Simulation summary

DFT-PBE gives AcB2Ir2 [Fddd, #70] a conventional cell volume (40 atoms) of 642.4 Å³.

r2SCAN+rVV10 predicts that NaNbO6Rh2 [Pnma, #62] has a conventional cell volume of 898.4 Å³ and a number of formula units Z of 8.

DFT-r2SCAN gives HfN2Tb [R-3m, #166] a conventional cell volume (hexagonal axes) of 155.8 Å³ and a number of atoms in the cell of 12.

r2SCAN+U predicts that Fe2O7Sb2 [Fd-3m, #227] has a conventional cell volume of 1031 Å³ and a number of formula units Z of 8.

HSEsol predicts that BeMgTe3Zn [P1, #1] has a conventional cell volume (42 atoms) of 1146 Å³.

DFT-PBEsol gives In3S6Sb2Y [Cm, #8] a conventional cell volume (24 atoms) of 595.9 Å³.

DFT-r2SCAN gives KLuO2 [R-3m, #166] a conventional cell volume (hexagonal axes) of 182.5 Å³, a number of formula units Z of 3 and a volume per atom of 15.21 Å³.

DFT-PBEsol predicts that Ba3P2 [P-3m1, #164] has a conventional cell volume (Z = 1) of 170.0 Å³.

DFT (LDA) predicts that BaIrTe [P-6m2, #187] has a conventional cell volume of 80.62 Å³ and a number of formula units Z of 1.

r2SCAN+rVV10 predicts that H2La [P63mc, #186] has a conventional cell volume of 88.20 Å³ and a number of atoms in the cell of 6.

DFT-PBEsol predicts that Ge4Lu3Sc [Cm, #8] has a conventional cell volume (Z = 2) of 319.6 Å³.

DFT-PBEsol gives black orthorhombic CsI3Pb a conventional cell volume (Z = 4) of 928.0 Å³.

DFT-r2SCAN predicts that BaPd2Sn [Pnma, #62] has a conventional cell volume (16 atoms) of 403.8 Å³ and a volume per atom of 25.24 Å³.

DFT-PBEsol predicts that orthorhombic tridymite (O2Si) [C2221, #20] has a conventional cell volume of 366.0 Å³, a number of formula units Z of 8 and a volume per atom of 15.25 Å³.

WC gives BaCuFSe [P4/nmm, #129] a conventional cell volume (8 atoms) of 156.6 Å³.

DFT-r2SCAN predicts that Ba3NPb [P4/mmm, #123] has a conventional cell volume of 171.8 Å³ and a number of formula units Z of 1.